First-principles data

formula, symmetry, system, functional, result
monoclinic TaFeTe3, P21/m, temp. 600 K, r2SCAN+rVV10, phonon frequency at which cumulative κ_lat reaches 50% of the total 35 1/cm; phonon frequency at which cumulative κ_lat reaches 90% of the total 73 1/cm
tetragonal Ba2SeS, P4/mmm, -, revPBE0, V/N 35 Å^3/atom
rhombohedral TiNBr, R-3m, fixed ZrNBr cell, r2SCAN+D3(BJ), avg. NN distance rNN 2.194 Å; ⟨d⟩ from the Ti site to its 4 NNs 2.070 Å
monoclinic VBa2F6, P21/c, -, HSE06, calculated Eg^dir 3.89 eV